First-principles data

r2SCAN meta-GGA run on Co2 Ir1 Mo1 [Amm2, No. 38] finished: conventional cell volume (Z = 4) = 203.4 Å³